Computed values

ordered Cd0.5Hg0.5 (P-6m2); PBEsol; unit cell volume: 44.34 Å³; number of atoms in the cell: 2; volume per atom: 22.17 Å³
Fe9O10 (P-1); r2SCAN (remark: not the ground state); unit cell volume: 190.1 Å³; number of atoms in the cell: 19
SrSn2 (I4_1/amd); vdW-DF2; unit cell volume: 442.1 Å³; number of atoms in the cell: 12
MnTiSiO5 (C2/c); r2SCAN+U; unit cell volume (32 atoms): 351.7 Å³
Ta2Nb4Mo3W3 (Cm); r2SCAN; unit cell volume: 400.9 Å³; number of atoms in the cell: 24
CoPtGa8 (Cmmm); r2SCAN; unit cell volume: 353.3 Å³; number of formula units Z: 2; volume per atom: 17.66 Å³
IrAg (Pm-3m); r2SCAN; unit cell volume: 31.09 Å³; number of atoms in the cell: 2
ordered SnS1.5Te0.5 (R-3m); PBEsol; unit cell volume (hexagonal axes, 36 atoms): 918.3 Å³; volume per atom: 25.51 Å³
Ca4PtAu (P4/mmm); r2SCAN; unit cell volume (6 atoms): 176.2 Å³
CaLaIrZn (Amm2); r2SCAN; unit cell volume (8 atoms): 196.6 Å³
AuIn3 (P6_3/mmc); PBE+D3(BJ); unit cell volume (8 atoms): 192.4 Å³
zinc-blende lithium iodide; rSCAN; unit cell volume: 265.8 Å³; number of atoms in the cell: 8
MnFe2Co2 (R-3m); r2SCAN; unit cell volume (hexagonal axes, Z = 3): 176.8 Å³
SnGe4Se2Te3 (R3m); PBEsol; unit cell volume (hexagonal axes): 757.7 Å³; number of atoms in the cell: 30
CaLaGa3O7 (Cmm2); r2SCAN; unit cell volume (48 atoms): 667.2 Å³
Sr2PtGa (R3m); rev-vdW-DF2; unit cell volume (hexagonal axes, Z = 3): 395.5 Å³; volume per atom: 32.96 Å³
Li2IrBr5Cl (P1); optPBE-vdW; unit cell volume: 223.5 Å³; number of atoms in the cell: 9
Co3CdN (Pm-3m); BEEF-vdW; unit cell volume (Z = 1): 57.85 Å³
SrCaSi (F-43m); LDA; unit cell volume: 380.6 Å³; number of formula units Z: 4; volume per atom: 31.71 Å³
LiPd (P-6m2); PBE; unit cell volume (Z = 1): 28.22 Å³
CuAl3Ga2O8 (Imm2); r2SCAN; unit cell volume: 270.0 Å³; number of atoms in the cell: 28; volume per atom: 9.642 Å³
Ca6Mg2N (Fm-3m); HSE06; unit cell volume: 1112 Å³; number of formula units Z: 4; volume per atom: 30.88 Å³
B2 GdAg; r2SCAN; unit cell volume (Z = 1): 48.61 Å³
Sr2Ir2GaSi (P4mm); BEEF-vdW; unit cell volume: 141.5 Å³; number of atoms in the cell: 6